Q: What does r2SCAN with spin–orbit coupling give for conduction-band electrons in Ba<sub>2</sub>LaTaO<sub>6</sub> (P2<sub>1</sub>/c)?
A: The Seebeck coefficient at 300 K (doping 1e+18 per cm³) is -579 μV/K, the Seebeck coefficient at 300 K (doping 1e+19 per cm³) is -383 μV/K, the Seebeck coefficient at 300 K (doping 1e+20 per cm³) is -199 μV/K and the Seebeck coefficient at 300 K (doping 1e+21 per cm³) is -76 μV/K.

Task: estimate the r2SCAN with spin–orbit coupling result for electrons in CsSnSe3 (P-1).
Answer: Seebeck coefficient at 300 K (doping 1e+18 per cm³) -459 μV/K, Seebeck coefficient at 300 K (doping 1e+19 per cm³) -265 μV/K, Seebeck coefficient at 300 K (doping 1e+20 per cm³) -104 μV/K and Seebeck coefficient at 300 K (doping 1e+21 per cm³) -33 μV/K